Calculated properties

As2SeS2 (No. 14)
functional: r2SCAN+rVV10
average second-order on-site IFC of As atoms: 162 N/m
average second-order on-site IFC of Se atoms: 113 N/m
average second-order on-site IFC of S atoms: 126 N/m

lead zirconium titanium oxide (Pb3ZrTi2O9) (No. 25)
functional: r2SCAN meta-GGA
average second-order on-site IFC of Pb atoms: 96 N/m
average second-order on-site IFC of Zr atoms: 381 N/m
average second-order on-site IFC of Ti atoms: 373 N/m
average second-order on-site IFC of O atoms: 169 N/m

BaLaTe4 (C2/m)
functional: r2SCAN+rVV10
average second-order on-site IFC of Ba atoms: 58 N/m
average second-order on-site IFC of La atoms: 93 N/m
average second-order on-site IFC of Te atoms: 64 N/m

Sr4SeS3 (No. 123)
functional: r2SCAN+rVV10
average second-order on-site IFC of Sr atoms: 84 N/m
average second-order on-site IFC of Se atoms: 91 N/m
average second-order on-site IFC of S atoms: 76 N/m

manganese gallium oxide (MnGa2O4) (No. 82)
functional: r2SCAN+U
average second-order on-site IFC of Mn atoms: 157 N/m
average second-order on-site IFC of Ga atoms: 376 N/m
average second-order on-site IFC of O atoms: 243 N/m

mercury manganese oxide (Hg2Mn3O8) (No. 12)
functional: r2SCAN+U
average second-order on-site IFC of Hg atoms: 123 N/m
average second-order on-site IFC of Mn atoms: 439 N/m
average second-order on-site IFC of O atoms: 213 N/m

GdPt2Si2 (P4/nmm)
functional: r2SCAN meta-GGA
average second-order on-site IFC of Gd atoms: 99 N/m
average second-order on-site IFC of Pt atoms: 163 N/m
average second-order on-site IFC of Si atoms: 161 N/m

K2SnAs2S6 (No. 147)
functional: r2SCAN+rVV10
average second-order on-site IFC of K atoms: 30 N/m
average second-order on-site IFC of Sn atoms: 171 N/m
average second-order on-site IFC of As atoms: 196 N/m
average second-order on-site IFC of S atoms: 119 N/m

BaYSi4N7 (No. 186)
functional: r2SCAN meta-GGA
average second-order on-site IFC of Ba atoms: 121 N/m
average second-order on-site IFC of Y atoms: 242 N/m
average second-order on-site IFC of Si atoms: 522 N/m
average second-order on-site IFC of N atoms: 351 N/m

Heusler Co2TiGa
functional: r2SCAN meta-GGA
average second-order on-site IFC of Co atoms: 159 N/m
average second-order on-site IFC of Ti atoms: 198 N/m
average second-order on-site IFC of Ga atoms: 165 N/m

radium iron selenide (RaFe2Se4) (No. 87)
functional: r2SCAN+rVV10
average second-order on-site IFC of Ra atoms: 32 N/m
average second-order on-site IFC of Fe atoms: 184 N/m
average second-order on-site IFC of Se atoms: 112 N/m

stannite Cu2ZnSiS4 (I-42m)
functional: r2SCAN meta-GGA
average second-order on-site IFC of Cu atoms: 70 N/m
average second-order on-site IFC of Zn atoms: 99 N/m
average second-order on-site IFC of Si atoms: 275 N/m
average second-order on-site IFC of S atoms: 177 N/m

barium zinc antimonide (Ba2ZnSb2) (No. 72)
functional: r2SCAN+rVV10
average second-order on-site IFC of Ba atoms: 55 N/m
average second-order on-site IFC of Zn atoms: 70 N/m
average second-order on-site IFC of Sb atoms: 74 N/m

BiMg2FeO6 (R3)
functional: r2SCAN+U
average second-order on-site IFC of Bi atoms: 465 N/m
average second-order on-site IFC of Mg atoms: 168 N/m
average second-order on-site IFC of Fe atoms: 219 N/m
average second-order on-site IFC of O atoms: 189 N/m

SrSbO2F (No. 11)
functional: r2SCAN meta-GGA
average second-order on-site IFC of Sr atoms: 124 N/m
average second-order on-site IFC of Sb atoms: 318 N/m
average second-order on-site IFC of O atoms: 187 N/m
average second-order on-site IFC of F atoms: 60 N/m

Ca3Ag2Al7 (R-3m)
functional: r2SCAN meta-GGA
average second-order on-site IFC of Ca atoms: 72 N/m
average second-order on-site IFC of Ag atoms: 73 N/m
average second-order on-site IFC of Al atoms: 86 N/m

half-Heusler ZrNiBi
functional: r2SCAN meta-GGA
average second-order on-site IFC of Zr atoms: 112 N/m
average second-order on-site IFC of Ni atoms: 83 N/m
average second-order on-site IFC of Bi atoms: 143 N/m

YPd2Si2 (I4/mmm)
functional: r2SCAN meta-GGA
average second-order on-site IFC of Y atoms: 94 N/m
average second-order on-site IFC of Pd atoms: 122 N/m
average second-order on-site IFC of Si atoms: 158 N/m

Cs2TcF6 (P-3m1)
functional: r2SCAN meta-GGA
average second-order on-site IFC of Cs atoms: 35 N/m
average second-order on-site IFC of Tc atoms: 658 N/m
average second-order on-site IFC of F atoms: 122 N/m

Sc4SiSe3 (No. 139)
functional: r2SCAN meta-GGA
average second-order on-site IFC of Sc atoms: 99 N/m
average second-order on-site IFC of Si atoms: 157 N/m
average second-order on-site IFC of Se atoms: 124 N/m

copper iridium oxide (Cu2IrO5) (No. 15)
functional: r2SCAN meta-GGA
average second-order on-site IFC of Cu atoms: 204 N/m
average second-order on-site IFC of Ir atoms: 619 N/m
average second-order on-site IFC of O atoms: 208 N/m

calcium tin iridium oxide (Ca2SnIrO6) (No. 14)
functional: r2SCAN meta-GGA
average second-order on-site IFC of Ca atoms: 128 N/m
average second-order on-site IFC of Sn atoms: 389 N/m
average second-order on-site IFC of Ir atoms: 580 N/m
average second-order on-site IFC of O atoms: 191 N/m

titanium aluminum carbide (Ti8AlC4) (No. 87)
functional: r2SCAN meta-GGA
average second-order on-site IFC of Ti atoms: 226 N/m
average second-order on-site IFC of Al atoms: 74 N/m
average second-order on-site IFC of C atoms: 256 N/m

C10H16O4S2 (No. 2)
functional: r2SCAN+rVV10
average second-order on-site IFC of C atoms: 786 N/m
average second-order on-site IFC of H atoms: 227 N/m
average second-order on-site IFC of O atoms: 471 N/m
average second-order on-site IFC of S atoms: 277 N/m

PdSe2 (P21/c)
functional: r2SCAN+rVV10
average second-order on-site IFC of Pd atoms: 170 N/m
average second-order on-site IFC of Se atoms: 153 N/m

YCuOSe (No. 129)
functional: r2SCAN meta-GGA
average second-order on-site IFC of Y atoms: 196 N/m
average second-order on-site IFC of Cu atoms: 37 N/m
average second-order on-site IFC of O atoms: 189 N/m
average second-order on-site IFC of Se atoms: 102 N/m

Pd7Se4 (P21212)
functional: r2SCAN meta-GGA
average second-order on-site IFC of Pd atoms: 116 N/m
average second-order on-site IFC of Se atoms: 149 N/m

CdZnS2 (Pna21)
functional: r2SCAN meta-GGA
average second-order on-site IFC of Cd atoms: 97 N/m
average second-order on-site IFC of Zn atoms: 107 N/m
average second-order on-site IFC of S atoms: 139 N/m

BiMn2O2(PO4) (No. 62)
functional: r2SCAN+U
average second-order on-site IFC of Bi atoms: 238 N/m
average second-order on-site IFC of Mn atoms: 148 N/m
average second-order on-site IFC of P atoms: 974 N/m
average second-order on-site IFC of O atoms: 268 N/m

Ga2P3O9F3 (No. 176)
functional: r2SCAN meta-GGA
average second-order on-site IFC of Ga atoms: 296 N/m
average second-order on-site IFC of P atoms: 1097 N/m
average second-order on-site IFC of O atoms: 391 N/m
average second-order on-site IFC of F atoms: 275 N/m

Tl2GeO3 (No. 36)
functional: r2SCAN+rVV10
average second-order on-site IFC of Tl atoms: 56 N/m
average second-order on-site IFC of Ge atoms: 541 N/m
average second-order on-site IFC of O atoms: 213 N/m

α-Cs2CdI4
functional: r2SCAN+rVV10
average second-order on-site IFC of Cs atoms: 20 N/m
average second-order on-site IFC of Cd atoms: 89 N/m
average second-order on-site IFC of I atoms: 42 N/m